We ran r2SCAN+rVV10 on I-42m Cu2ZnGeS4(001) on Pca21 ZrO2(100) and found that its work of separation is 0.91 J/m², its shortest distance across is 2.00 Å and its interface dipole is 0.18 eV.
When a MgF2(110)/FeGa3(001) stack is calculated with r2SCAN+rVV10, the work of separation is 0.44 J/m², the shortest distance across is 2.09 Å and the interface dipole is -0.19 eV.
We ran r2SCAN+rVV10 on a RbLaO2(0001)/WSe2(0001) stack and found that its work of separation is 0.232 J/m², its shortest distance across is 3.47 Å and its interface dipole is -2.21 eV.
We ran r2SCAN+rVV10 on P63/mmc Ru2B3(10-10) on R-3m RbTmO2(10-14), fit 2 (remark: this method failed a lab check: work of separation) and found that its work of separation is 1.22 J/m².
When the interface between Tl(0001) and rutile-structured SnO2(101) is calculated with r2SCAN+rVV10 (remark: this method failed a lab check: a work of adhesion's change between two substrates), the work of separation is 1.15 J/m², the work of adhesion (at most twice the metal's surface energy) is 0.94 J/m² and the contact angle is 0 degrees.
We ran r2SCAN+rVV10 on a LuPd(100)/Ra(100) stack and found that its work of separation is 1.46 J/m², its shortest distance across is 2.96 Å and its contact potential is 2.17 eV.
When an YB4(100)/RbTmS2(0001) stack is calculated with r2SCAN+rVV10 (remark: this method failed a lab check: work of separation), the work of separation is 0.94 J/m².
When Fm-3m Ag(111) on P63/mmc Na3Sb(0001) is calculated with r2SCAN+rVV10 (remark: this method failed a lab check: work of separation), the work of separation is 0.694 J/m².
We ran r2SCAN+rVV10 on a Na2O(110)/BeTe(110) stack and found that its work of separation is 1.83 J/m², its shortest distance across is 1.49 Å and its interface dipole is -3.26 eV.
When an Ir2P(100)/Pt3Ge(101) stack, coincidence cell 2 is calculated with r2SCAN+rVV10, the work of separation is 4.19 J/m², the shortest distance across is 2.43 Å and the contact potential is -0.287 eV.
When a hexagonal Si3N4(0001)/SnSe2(0001) stack is calculated with r2SCAN+rVV10, the work of separation is 0.99 J/m², the shortest distance across is 1.93 Å and the interface dipole is 0.07 eV.
We ran r2SCAN+rVV10 on the interface between Ni(111) and Ta-terminated TaN(0001) (ε-TaN type) and found that its work of separation is 5.57 J/m², its work of adhesion (at most twice the metal's surface energy) is 4.94 J/m², its contact angle is 0 degrees and its spacing is 1.87 Å.